Calculated properties

Crystal; Symmetry; Method; Spontaneous magnetization [T]; P(E_F) [%]
RhRuMnNb; #216; DFT (r2SCAN); 0.96; -8